According to DFT-r2SCAN, Ti₆CN₂ [P4₂/mnm] has a volume of the unit cell of 225.7 Å³ and a number of atoms in the cell of 18.

According to PET-MAD-S 1.6 (machine-learned potential), InSc₂Y₃N₆ [P3m1] has a unit-cell volume (12 atoms) of 158.3 Å³.